RuCuZn$_3$ (No. 63) was studied in r2SCAN, where its unit cell volume (Z = 4) equals 262.8 Å³.
Within PBEsol, KHBr$_2$ (No. 194) is found to have a unit cell volume of 286.6 Å³ and a number of atoms in the cell of 8.
Within r2SCAN, RbHf$_5$Ti$_2$N$_8$ (No. 187) is found to have a unit cell volume (Z = 1) of 193.8 Å³ and a volume per atom of 12.11 Å³.
Within BLYP, rubidium hexafluoroantimonate (No. 148) (remark: doubtful: it relaxed to a cell whose proportions differ from the given one's by over 8%) is found to have a unit cell volume (hexagonal axes, Z = 3) of 528.5 Å³ and a volume per atom of 22.02 Å³.
Within LDA+SOC, YbPd$_2$Pt (No. 123) is found to have a unit cell volume (Z = 1) of 63.63 Å³.
Within r2SCAN, SrRu2Sb2 (I4/mmm) is found to have a unit cell volume (10 atoms) of 226.9 Å³.
Within HSE06, Cd$_4$Se$_3$Te (No. 160) is found to have a unit cell volume (hexagonal axes) of 732.1 Å³, a number of atoms in the cell of 24 and a volume per atom of 30.51 Å³.
Within r2SCAN+U, CdCoPuO$_6$ (No. 163) is found to have a unit cell volume of 220.5 Å³ and a number of atoms in the cell of 18.
Within r2SCAN, LiMoF$_4$ (No. 65) is found to have a unit cell volume of 142.6 Å³ and a number of formula units Z of 2.
MgZnPdO$_4$ (No. 74) was studied in r2SCAN, where its unit cell volume equals 302.4 Å³ and its number of atoms in the cell equals 28.
Within SG4, Sc$_2$GeTe (No. 160) is found to have a unit cell volume (hexagonal axes) of 271.9 Å³ and a number of formula units Z of 3.
Within r2SCAN, BaGa$_2$GeTe$_5$ (No. 4) is found to have a unit cell volume (Z = 4) of 1257 Å³.
Within SCC-DFTB (tight binding), C (Fd-3m) is found to have a unit cell volume (8 atoms) of 45.03 Å³.
strontium orthogermanate (No. 14) was studied in SevenNet-0 (machine-learned potential), where its unit cell volume (28 atoms) equals 432.9 Å³ and its volume per atom equals 15.46 Å³.
Within r2SCAN, copper is found to have a unit cell volume of 45.76 Å³ and a number of atoms in the cell of 4.
Within LDA, α-trisilicon tetranitride is found to have a unit cell volume of 289.8 Å³ and a number of formula units Z of 4.